Computed values

[r2SCAN] Al3Mn4Ti2 (P-3m1): bulk modulus B0 = 91 GPa
[HSE06+SOC] MgAlO5P (P2_1/c), hole carriers (remark: The holes are so heavy that they may hop rather than move in bands, which the calculation assumes): Seebeck coefficient (1e+18 cm⁻³ doping, 300 K) = 732 uV/K, Seebeck coefficient (1e+19 cm⁻³ doping, 300 K) = 534 uV/K, Seebeck coefficient (1e+20 cm⁻³ doping, 300 K) = 336 uV/K, Seebeck coefficient (1e+21 cm⁻³ doping, 300 K) = 140 uV/K